TaRh2Al3 (space group P4mm, tetragonal) | GGA-PBEsol | unit cell volume (Z = 1): 86.39 Å³
ordered Mg0.75Zn0.125Cd0.125Pt (space group Cmmm, orthorhombic) | GGA-PBEsol | volume of the unit cell (32 atoms): 491.1 Å³
ordered Hf1.5Zr1.5CN2 (space group Amm2, orthorhombic) | PET-MAD-S 1.6 (machine-learned potential) | volume of the conventional unit cell (24 atoms): 292.8 Å³
ordered BaS0.2Se0.8 (space group Immm, orthorhombic) | GGA-PBEsol | unit cell volume (20 atoms): 691.5 Å³
Al2NbSbO8 (space group Cm, monoclinic) | GGA-PBEsol | unit cell volume (Z = 2): 283.4 Å³
KHg4As3 (space group P4/mmm) | PET-OMat-S (machine-learned potential) (remark: doubtful: it relaxed to a cell whose proportions differ from the given one's by over 8%) | cell volume V (8 atoms): 218.0 Å³
Mn3Sn5Cl16 (space group P1) | r2SCAN+U+rVV10 | unit cell volume (Z = 1): 685.4 Å³ | volume per atom: 28.56 Å³
C8H5F3N2 (space group P3_2, trigonal) | r2SCAN+rVV10 | volume of the unit cell: 553.0 Å³ | number of formula units Z: 3
GaSb2BAs4 (space group P3m1, trigonal) | LDA | volume of the conventional unit cell: 184.0 Å³ | number of formula units Z: 1
BiS2 (space group C2/m) | rev-vdW-DF2 | cell volume V (24 atoms): 573.9 Å³ | volume per atom: 23.91 Å³
HoMnB4 (space group Pbam, orthorhombic) | r²SCAN | unit cell volume: 229.2 Å³ | number of atoms in the cell: 24
ordered PtSe1.5S0.5 (space group P2/m, monoclinic) | rVV10 | volume of the conventional unit cell (12 atoms): 262.5 Å³
BaCd2Ge2 (space group Fmmm, orthorhombic) | HISS | volume of the conventional unit cell: 498.2 Å³ | number of atoms in the cell: 20
BaPb2Te3 (space group C2/m) | GGA-PBEsol | cell volume V: 434.1 Å³ | number of atoms in the cell: 12
LiCa2Pt3 (space group R-3m) | rev-vdW-DF2 | conventional cell volume (hexagonal axes, Z = 3): 326.2 Å³
AgPb3 (space group Pm-3m) | MACE-MPA-0 (machine-learned potential) | unit cell volume (Z = 1): 113.3 Å³
Al2Ti (space group Immm) | LDA | volume of the unit cell (Z = 2): 93.39 Å³
LaB2C2 (space group P4/mbm, tetragonal) | r2SCAN+rVV10 | unit cell volume: 115.4 Å³ | number of formula units Z: 2 | volume per atom: 11.54 Å³
Tl6UO12 (space group R-3, rhombohedral) | r²SCAN | unit cell volume (hexagonal axes, Z = 3): 811.1 Å³
Sn3Pb2SeTe4 (space group C2/m, monoclinic) | HSE | volume of the conventional unit cell: 640.5 Å³ | number of formula units Z: 2
VNi (space group P2_1/m, monoclinic) | HSE12s | cell volume (4 atoms): 45.70 Å³ | volume per atom: 11.43 Å³
Na2RhTeO6 (space group R3, rhombohedral) | r²SCAN | volume of the conventional unit cell (hexagonal axes, Z = 3): 375.6 Å³
RuIr (space group P3m1, trigonal) | MACE-MPA-0 (machine-learned potential) | unit cell volume: 112.9 Å³ | number of formula units Z: 4 | volume per atom: 14.12 Å³
SbAlPAs (space group P3m1, trigonal) | PBE+D3(BJ) | unit cell volume (Z = 1): 105.5 Å³